1. SnMnBr4 (No. 12): r2SCAN+U+rVV10 E_f -1.00 eV/atom
2. NiYCaSe3 (No. 12): r2SCAN E_f -1.66 eV/atom
3. In2Y2SeS5 (No. 8): optPBE-vdW (remark: doubtful: it includes the strain energy of another functional's geometry) E_f -1.40 eV/atom
4. C28H20Fe2N4O20Sr (No. 2): r2SCAN+rVV10 E_f -0.67 eV/atom
5. Ba2SbSnP (P21/m): r2SCAN E_f -0.98 eV/atom
6. Ca2Cu4Zn3Ga (P-4m2): r2SCAN E_f -0.20 eV/atom
7. 9M-IrBaO3: r2SCAN E_f -1.82 eV/atom
8. orthorhombic Ag2SO4 (No. 70): PBE E_f -0.83 eV/atom; vs observed: formation enthalpy = -170.5 kcal/mol, or -1.0562 eV/atom (II, 298 K)
9. MgKP3O9 (No. 146): r2SCAN E_f -2.56 eV/atom
10. Ti4AuAsN2 (P-6m2): HSE06 (remark: doubtful: it includes the strain energy of another functional's geometry) E_f -1.27 eV/atom
11. Ga2CaBr4 (No. 12): r2SCAN+rVV10 E_f -1.24 eV/atom
12. InK2Te2 (No. 36): r2SCAN+rVV10 E_f -0.92 eV/atom
13. NOBr (Pnma): HSE06+D3(BJ) E_f 0.08 eV/atom
14. Sc5Ge3 (No. 193): HSE06 E_f -0.92 eV/atom
15. Co3La2Si5 (No. 72): r2SCAN E_f -0.62 eV/atom
16. TaSn (P-3m1): r2SCAN E_f 0.03 eV/atom